MGGAC run on tetragonal FeCo4Sn5 (space group P4/mmm) (remark: another spin order may be lower) finished: M_tot = 4.63 μB per formula unit
TM run on 1T-VTe2 (space group P-3m1) (remark: other calculations of this phase find no net moment) finished: M_tot = 1.11 μB per formula unit
r²SCAN+rVV10 run on TaNi5TeSe (space group Cmmm) finished: M_tot = 0.00 μB per formula unit
r²SCAN run on triclinic NaHg2F7 (space group P1) (remark: the magnetic order is undecided) finished: M_tot = 0.76 μB per formula unit
r²SCAN run on cubic MgNi (space group Pm-3m) finished: M_tot = 0.19 μB per formula unit
SCAN run on monoclinic Ti3VO8 (space group C2/m) (remark: another spin order may be lower) finished: M_tot = 1.00 μB per formula unit
r²SCAN run on orthorhombic TaVCo10Cu4 (space group Cmmm) (remark: doubtful; another spin order may be lower) finished: M_tot = 13.36 μB per formula unit
r²SCAN+U run on monoclinic CaTi3(BO3)4 (space group C2) finished: M_tot = 0.00 μB per formula unit
r²SCAN run on hexagonal TiRe3 (space group P6_3/mmc) finished: M_tot = 0.00 μB per formula unit
r²SCAN run on tetragonal PrPd2As2 (space group I4/mmm) (remark: 4f moments left out) finished: M_tot = 0.00 μB per formula unit
r²SCAN run on orthorhombic Ba13Sr3 (space group Amm2) finished: M_tot = 0.42 μB per formula unit
r²SCAN+rVV10 run on monoclinic In2Al2GeTe4 (space group C2) finished: M_tot = 0.00 μB per formula unit
r²SCAN run on monoclinic CsLi2(OH)3 (space group P2_1/m) finished: M_tot = 0.00 μB per formula unit
r²SCAN+rVV10 run on monoclinic Ag2HgGeSe2S2 (space group C2) finished: M_tot = 0.00 μB per formula unit
LDA run on monoclinic K3CeSb2S8 (space group P2_1/c) (remark: another spin order may be lower) finished: M_tot = 0.99 μB per formula unit
PBE+U run on tetragonal K5Fe2VO6 (space group I-42d) (remark: another spin order may be lower) finished: M_tot = 6.01 μB per formula unit
r²SCAN+U run on triclinic Fr6NiSi2O8 (space group P-1) finished: M_tot = 0.00 μB per formula unit
r²SCAN+rVV10 run on monoclinic HfInPo (space group P2_1/m) finished: M_tot = 0.00 μB per formula unit
r²SCAN run on rhombohedral RbY3S4 (space group R-3m) finished: M_tot = 0.00 μB per formula unit
r²SCAN+rVV10 run on monoclinic TaNb3Se2 (space group C2/m) finished: M_tot = 0.00 μB per formula unit
r²SCAN run on orthorhombic Pd3Pb2Te (space group Cmcm) finished: M_tot = 0.00 μB per formula unit
r²SCAN+U run on monoclinic Ba2W3O10 (space group C2/m) finished: M_tot = 0.00 μB per formula unit
r²SCAN+U run on orthorhombic DyNiPtO4 (space group Pnma) (remark: 4f moments left out; the magnetic order is undecided) finished: M_tot = 3.00 μB per formula unit
r²SCAN+rVV10 run on tetragonal LaNi9In2 (space group P4/mbm) (remark: other calculations of this phase find no net moment) finished: M_tot = 3.13 μB per formula unit
r²SCAN run on orthorhombic Ca2WTeO8 (space group Pnc2) finished: M_tot = 0.00 μB per formula unit
r²SCAN run on orthorhombic NaPt3O6 (space group Cmmm) finished: M_tot = 0.62 μB per formula unit
r²SCAN run on monoclinic K4FeCrO8 (space group P2_1/m) finished: M_tot = 0.00 μB per formula unit
r²SCAN run on cubic AuIn2 (space group Fm-3m) finished: M_tot = 0.00 μB per formula unit
r²SCAN run on tetragonal Rb2Pd4U6S17 (space group P4/mnc) finished: M_tot = 12.00 μB per formula unit
r²SCAN+U run on La2Ni2O5 (space group Cmmm) finished: M_tot = 0.00 μB per formula unit
GGA-PBEsol run on Li2HfGe2 (space group I4/mmm) finished: M_tot = 0.00 μB per formula unit
r²SCAN+U run on triclinic MgMn8Si10O30 (space group P1) finished: M_tot = 10.00 μB per formula unit